[r2SCAN, harmonic] Ca2Ge7O16 (P-4b2): ω_upper/ω_lower of the lowest phonon gap (r2SCAN, 1 if none) = 1.12, zero-point energy (r2SCAN) = 77.8 meV per atom, r2SCAN phonon entropy S_ph(298 K) = 420 J/(mol K)
[r²SCAN] AlAu5Pd6 (Immm): hull distance = 0.0 meV per atom, atomization energy per atom = 4.07 eV/atom, DOS(E_F) = 0.27 per eV per atom, Sommerfeld constant without mass enhancement = 7.7 mJ/(mol K²), density = 14.35 g cm⁻³, spin-orbit-corrected formation energy per atom = -0.293 eV/atom
[r²SCAN] NaPrSe2O8 (P-1): phonon entropy S_ph(50 K) = 26 J/(mol K), phonon entropy S_ph(100 K) = 85 J/(mol K), phonon entropy S_ph(200 K) = 190 J/(mol K), phonon entropy S_ph(298 K) = 271 J/(mol K), phonon entropy S_ph(600 K) = 446 J/(mol K), phonon entropy S_ph(1000 K) = 590 J/(mol K)
[r²SCAN] MgIn3 (I4/mmm): hull distance = 19 meV per atom, atomization energy per atom = 2.29 eV/atom, DOS(E_F) = 0.36 per eV per atom, Sommerfeld constant without mass enhancement = 3.40 mJ/(mol K²), density = 6.29 g cm⁻³